Computed values

rhombohedral Ag6NiF12 in R-3, rhombohedral by r²SCAN+U -> Ag-4d N(E_F) per eV per Ag atom 0.73, Ni-3d N(E_F) per eV per Ni atom 0.11, F-2p N(E_F) per eV per F atom 0.18
IrCuZnAl in I-4m2 by PET-OMAD-S (machine-learned potential) -> bulk modulus K 170 GPa
rhombohedral InGa4N5 in R3m, rhombohedral by PET-MAD-S 1.6+D3(BJ) (machine-learned potential) -> elastic stiffness constant C44 75.25 GPa, Voigt-Reuss-Hill Poisson ratio ν_VRH 0.281, estimated Vickers hardness (empirical correlation) 13.85 GPa, longitudinal wave speed c_L in a polycrystal 6.875 km/s, transverse acoustic velocity v_T in polycrystalline form 3.792 km/s, Debye temperature from elastic constants 548.4 K
monoclinic Mn3O(PO4)3 in P21/m, monoclinic by r²SCAN+U -> ħω_p 0.22 eV, root mean square (RMS) electron velocity on the Fermi surface 0.60 ×10⁵ m/s, product of electrical resistivity ρ and carrier mean free path λ 722 ×10⁻¹⁶ Ω m², lowest plasma frequency ω_p 0.12 eV, maximum Drude plasma frequency 0.31 eV, figure of merit ρλ along the optimal transport axis 384 ×10⁻¹⁶ Ω m²
tetragonal K2CdPbO4 in I-42m, tetragonal by GGA-PBEsol -> lowest zone-center optical phonon frequency (negative if imaginary) 73.13 cm-1
ZrGa6 in Fm-3m by GGA-PBEsol -> volume per atom 18 Å³ per atom
CaMgCu2P2 in P-3m1 by HSE -> calculated energy band gap 0.2 eV
ScGa2 in P6/mmm by LDA -> formation energy from the elements -0.6 eV per atom
HfRh6In5 in Cmmm by r²SCAN -> number of electrons in occupied 5d states per Hf atom 2.8, E_F-referenced center of mass of the occupied Hf 5d partial DOS -3.38 eV, number of electrons in occupied 4d states per Rh atom 8.5, E_F-referenced center of mass of the occupied Rh 4d partial DOS -2.67 eV, number of electrons in occupied 5s states per In atom 1.0, E_F-referenced center of mass of the occupied In 5s partial DOS -7.02 eV
orthorhombic CaRhBi in Pnma, orthorhombic by PET-OMAD-S (machine-learned potential) (remark: without LO-TO splitting) -> highest phonon wavenumber at q = 0 (without LO–TO splitting) 189 cm-1
tetragonal TaAgAl in I4mm, tetragonal by HSE -> electronic density of states near the Fermi level (within about 0.2 eV) 0.369 states/eV per atom, avg. Fermi velocity v_F 5.235 10⁵ m/s, Voigt–Reuss–Hill shear modulus 47.71 GPa, Hill-averaged Young's modulus 128.4 GPa, elastic stiffness constant C11 266.0 GPa, elastic stiffness constant C12 57.25 GPa
tetragonal InAsO4 in I41/a, tetragonal by evGW@r²SCAN -> calculated E_g^dir 4.383 eV
C10H6Te2 in P-1 by r²SCAN+rVV10 shifted to the HSE06 gap -> calculated absorption onset relative to the band gap 0.16 eV, direct absorption onset at α = 10 μm⁻¹ 3.01 eV, absorption coefficient at 589 nm from direct transitions 0.00 per μm, limiting efficiency of a 0.5-micrometre-thick solar cell based on the direct absorption spectrum 6.8 %
YbCuSb2 in P4/nmm by r²SCAN -> mean net atomic charge of Yb from Bader analysis 1.43 e, mean net atomic charge of Cu from Bader analysis -0.15 e, mean net atomic charge of Sb from Bader analysis -0.64 e
orthorhombic Sr5Bi2O2(100) surface in Ima2, orthorhombic by r²SCAN -> surface energy γ 0.5 J m-2
monoclinic Pb3Sn2Se2Te3(100) surface in C2/m, monoclinic, 12.8 Å film by GGA-PBEsol -> surface energy γ 0.4 J m-2